Simulation summary

r²SCAN+rVV10 gives CsAlP2TeS6 (space group C2) a hole effective mass along the b axis of 0.38 m_0, a hole effective mass along the a axis of 2.8 m_0 and a mh* (⊥ ab plane) of 25 m_0.
r²SCAN+U predicts that KFeHBP2O9 (space group P-1) has an effective hole mass along a direction 3° from the a axis of 5.7 m_0, a hole mass 12° off the (010) normal of 18 m_0 and a hole effective mass at 14° from the c* axis of 39 m_0.
DFT-r2SCAN gives ScHSe (space group P-6m2) a mh* (ab plane) of 0.11 m_0 and a hole effective mass along [001] of 0.86 m_0.
r²SCAN+rVV10 gives Rb2Na2CeSe4 (space group C2/m) a hole effective mass along the b axis of 1.8 m_0, an effective hole mass along a direction 5° from the a axis of 3.9 m_0 and a hole effective mass at 5° from the c* axis of 14 m_0.